formula & symmetry & system & functional & remark & result \\
\hline
vertical HfS$_{2}$/SiH heterostructure of monolayers & - & - & r²SCAN+rVV10 with HSE06 band edges & this method failed a lab check: barrier for holes & hole barrier from the lower sheet into the upper 1.352 eV \\
scandium antimonide (ScSb) & F$\bar{4}$3m & - & HSE06+D3 & - & static dielectric constant 11 \\
Pb$_{4}$PdPt$_{3}$ & P2$_{1}$/m & - & r2SCAN & - & density 14.73 g/cm³; energy above competing phases 70 meV/atom; cohesive energy 4.29 eV/atom; states at Fermi level 0.36 per eV per atom \\
Ba$_{2}$BrInO$_{3}$ & P4/nmm & holes in the valence band & r²SCAN + SOC & - & Seebeck coefficient at 600 K (doping 1e+18 per cm³) 614 μV/K; Seebeck coefficient at 600 K (doping 1e+19 per cm³) 416 μV/K; Seebeck coefficient at 600 K (doping 1e+20 per cm³) 220 μV/K; Seebeck coefficient at 600 K (doping 1e+21 per cm³) 73 μV/K \\
Nb2Ir2GaSb & I-42d & Ga vacancy, in the growth that favours it most & r²SCAN with HSE06 band edges & - & formation energy with Fermi level at valence band top (charge +2) 2.81 eV; formation energy with Fermi level at valence band top (charge +1) 3.18 eV \\
CdGaPS & R3m & P vacancy & r²SCAN with HSE06 band edges & further charges may be stable & unpaired electrons (charge +3) 0.00; unpaired electrons (charge +1) 0.00; unpaired electrons (charge 0) 1; unpaired electrons (charge -1) 0.00; unpaired electrons (charge -2) 1 \\
ML SnS$_{2}$/Ag(110) interface & - & - & r²SCAN+rVV10 & - & unrelaxed work of separation 0.979 J/m²; spacing 2.22 Å; work function of the contact 4.15 eV; change of vacuum level on adding the sheet 0.918 eV \\
non-crystalline Ge$_{0.48}$Se$_{0.27}$Te$_{0.25}$ & - & - & r²SCAN+rVV10 & a learned potential made the glass; this method failed its lab check; its conductivities tend to be low & Allen-Feldman thermal conductivity (100 K) 0.170 W/(m K); Allen-Feldman thermal conductivity (150 K) 0.180 W/(m K); Allen-Feldman thermal conductivity (200 K) 0.184 W/(m K); Allen-Feldman thermal conductivity (250 K) 0.185 W/(m K); Allen-Feldman thermal conductivity (400 K) 0.188 W/(m K); Allen-Feldman thermal conductivity (500 K) 0.188 W/(m K) \\
Al6NP4As & P3m1 & - & BEEF-vdW & - & formation energy -0.6 eV per atom \\
silver sulfate (Ag$_{2}$SO$_{4}$) & I$\bar{4}$2m & - & r2SCAN & - & largest longitudinal e 0.06 C/m²; largest longitudinal d 6.0 pC/N; largest shear d 20.9 pC/N; size of hydrostatic d 0.0 pC/N; largest longitudinal g 68.1 mV m/N; largest thickness coupling k2 0.0 % \\
Ba$_{6}$In$_{2}$Rh & P2$_{1}$/c & - & r2SCAN & - & site moments (Rh) 0.09 μB; site moments (In) 0.40 μB \\
Sc3Co & Immm & - & r2SCAN & - & absorption of a small sphere in water (400 to 700 nm) 16 μm²/μm³; absorption of a small sphere in water (700 to 1350 nm) 6.3 μm²/μm³ \\
AlMnS7Y3 & P63 & - & r2SCAN & - & Curie Weiss temperature -399 K; slowest magnon speed 1.2 km/s \\
Ba$_{2}$S$_{2}$SiTe$_{2}$ & P2$_{1}$/m & - & r²SCAN+rVV10 & - & electron mass (at 6° from c) 0.28 m_e; electron mass (at 6° from the normal to the bc plane) 0.95 m_e; electron mass (along b) 1.9 m_e \\
AlBa$_{3}$P$_{3}$ & Cmce & - & r²SCAN+rVV10 & - & rms displacement at 298 K (P, a) 0.107 Å; rms displacement at 298 K (P, b) 0.116 Å; rms displacement at 298 K (P, c) 0.109 Å \\
Al$_{2}$CdSeTe$_{3}$ & P1 & - & PBEsol & - & formation energy -0.5 eV per atom \\
O$_{6}$P$_{2}$SrTl$_{2}$ & C2/m & - & r2SCAN & - & electron mass (at 5° from the normal to the bc plane) 0.39 m_e; electron mass (along b) 0.97 m_e; electron mass (at 5° from c) 1.6 m_e \\
DyI$_{2}$S$_{2}$Sm & Pmm2 & - & HSE06 & 4f levels left out & calculated least direct gap 3.49 eV; calculated band gap with spin-orbit coupling 3.32 eV; calculated least direct gap with spin-orbit coupling 3.32 eV \\
Ti5WIr4 & P4/mmm & - & r2SCAN & - & interband ε2 (0.5 eV) 69; interband ε2 (0.75 eV) 45; interband ε2 (1 eV) 37; interband ε2 (1.25 eV) 33; interband ε2 (1.5 eV) 27; interband ε2 (2 eV) 22 \\
C$_{9}$H$_{10}$N$_{2}$O & P$\bar{1}$ & - & r²SCAN+rVV10 & - & energy above hull 176 meV/atom; cohesive energy 4.92 eV/atom; density 1.45 g/cm³ \\
Cu$_{2}$O$_{8}$Pt$_{3}$ & C2/m & - & r²SCAN+U & - & largest spin moment within a sphere 0.68 μB \\
Cu$_{3}$Nb$_{2}$O$_{8}$ & P$\bar{1}$ & - & r²SCAN+U & - & density 5.59 g/cm³; energy above competing phases 16 meV/atom \\
imiterite (Ag$_{2}$HgS$_{2}$) & - & (010) surface plane, 7.9 Å thick & HSE06 & - & surface ionization energy 5.9 eV \\
3C-silicon carbide & - & Br$_{i}$ migration, q=-1 & r2SCAN & The final single points moved r2SCAN's barrier by -0.14 eV, so it depends on the k-points, or on which electronic state a run finds & migration barrier (in all three dimensions) 1.16 eV \\
Al$_{4}$Ga & I4/m & in the Al$_{4}$Si lattice & LDA (VWN) & - & calculated band gap 0.0 eV \\
Ca$_{3}$Cu$_{3}$Ga$_{8}$ & C2/m & - & r2SCAN & - & calculated band gap 0.0 eV \\
ZrNiRhCu & Pmmm & - & r2SCAN & - & interband ε2 (3 eV) 25; interband ε2 (5 eV) 8.5 \\
Cs6OSe2 & P-3m1 & at 1 GPa & HSE06 & - & mean electron effective mass 0.34 electron masses \\
gaspéite (nickel carbonate) & - & - & r²SCAN+U & - & electron mass (in the ab plane) 4.5 m_e; electron mass (along c) 10 m_e \\
GeMg$_{2}$Pt$_{5}$ & Pbam & - & r2SCAN & - & permittivity at 633 nm (ε1) -9.8; permittivity at 633 nm (ε2) 37 \\
Ba$_{3}$CeNi$_{2}$O$_{8}$ & P$\bar{3}$m1 & - & r²SCAN+U shifted to the HSE06 gap & - & onset of direct absorption at 1 per μm 3.12 eV; calculated onset above band gap 0.17 eV; onset of direct absorption at 10 per μm 3.45 eV; direct absorption at 589 nm 0.00 per μm; efficiency of an ideal solar cell 0.5 μm thick by direct absorption 3.0 % \\
Mo$_{2}$Se$_{3}$Te$_{5}$Ti$_{2}$ & Cm & at p = 8 GPa & HSE06 & - & calculated band gap 0.0 eV \\